Calculated properties

monoclinic Si₂GeN₄ [P2₁/m]; PET-MAD-S 1.6+D3(BJ) (machine-learned potential); unit cell volume: 152.7 Å³; number of atoms in the cell: 14; volume per atom: 10.91 Å³
tetragonal CaZrCu₂ intermetallic [P4/mmm]; MS0; unit cell volume (Z = 1): 78.83 Å³
cubic copper aluminum sulfide (CuAl₅S₈) [F4̄3m]; r2SCAN meta-GGA; unit cell volume: 986.7 Å³; number of formula units Z: 4
orthorhombic calcium tin sulfide (Ca₂SnS₄) [Pnma]; r2SCAN+rVV10; unit cell volume: 739.5 Å³; number of atoms in the cell: 28; volume per atom: 26.41 Å³
rock-salt MnN [Fm-3m]; OFR2; unit-cell volume: 70.56 Å³; number of formula units Z: 4
orthorhombic IrCuAl₂ intermetallic [Cmme]; PET-OMat-S (machine-learned potential); volume of the conventional unit cell (Z = 4): 218.0 Å³
KNbO3 [Pm-3m]; r2SCAN meta-GGA; conventional cell volume: 63.80 Å³; number of formula units Z: 1; volume per atom: 12.76 Å³
monoclinic lead zirconium titanium oxide (Pb₃ZrTi₂O₉) [Pm]; MACE-MPA-0+D3(BJ) (machine-learned potential); conventional cell volume (Z = 1): 203.8 Å³
orthorhombic europium rhodium gold silicide (EuRhAu₂Si₂) [Cmmm]; PBE+U; volume of the unit cell (12 atoms): 225.7 Å³
monoclinic magnesium copper aluminum telluride (MgCuAlTe₃) [Cm]; r2SCAN meta-GGA; volume of the conventional unit cell: 353.5 Å³; number of formula units Z: 2
tetragonal lithium thallium gallium telluride (Li₂TlGaTe₄) [I4̄]; r2SCAN meta-GGA; conventional cell volume (16 atoms): 516.1 Å³; volume per atom: 32.25 Å³
cubic PtCuAl intermetallic [F4̄3m]; DFT (PBE); volume of the conventional unit cell (12 atoms): 202.1 Å³; volume per atom: 16.84 Å³
L10 PdPt [P4/mmm]; EAM (force field); unit cell volume (Z = 1): 29.49 Å³
monoclinic Sr₃NiAg intermetallic [C2/m]; MACE-MPA-0 (machine-learned potential); conventional cell volume: 710.9 Å³; number of atoms in the cell: 20
trigonal ordered Cd₀.₅Zn₀.₅Te [P3m1]; PET-OMAD-S+D3(BJ) (machine-learned potential); unit cell volume: 119.5 Å³; number of atoms in the cell: 4
triclinic tungsten chromium nitride (W₂CrN₃) [P1]; PET-OMat-S (machine-learned potential); unit cell volume: 58.41 Å³; number of formula units Z: 1
ThCr2Si2-type BaPd₂As₂; DFT (PBE); unit cell volume: 219.2 Å³; number of atoms in the cell: 10
rhombohedral radium lead phosphide (RaPb₂P₂) [R3̄m]; r2SCAN+rVV10; unit-cell volume (hexagonal axes): 463.4 Å³; number of atoms in the cell: 15
orthorhombic Cd₄SeS₃ [Amm2]; GAM; cell volume V: 470.4 Å³; number of formula units Z: 2
rhombohedral sodium lanthanum sulfide (NaLaS₂) [R3̄m]; MACE-MPA-0 (machine-learned potential); unit cell volume (hexagonal axes): 313.3 Å³; number of formula units Z: 3
Ni4Zn [I4/m]; r2SCAN meta-GGA; cell volume V: 109.1 Å³; number of formula units Z: 2
tetragonal zirconium copper phosphide (ZrCuP₂) [P4/nmm]; r2SCAN meta-GGA; unit cell volume: 120.5 Å³; number of formula units Z: 2; volume per atom: 15.06 Å³
hexagonal Ti [P6/mmm]; DFT (PBEsol); volume of the unit cell (3 atoms): 49.33 Å³
rhombohedral barium strontium nickel germanide (BaSrNiGe) [R3m]; r2SCAN+rVV10; unit cell volume (hexagonal axes): 396.8 Å³; number of formula units Z: 3